cubic sodium tetrathiophosphate by DFT-r2SCAN -> density 2.23 g/cc, E<sub>hull</sub> (compound itself excluded from the hull) 6 meV atom⁻¹, E<sub>coh</sub> 3.35 eV/atom; vs expt.: density 2.2 g/cm³ (cubic, approximate value)
Sb2Te2Se (P-3m1) by r2SCAN+D4 -> density 6.07 g/cc, E<sub>hull</sub> (compound itself excluded from the hull) -10 meV atom⁻¹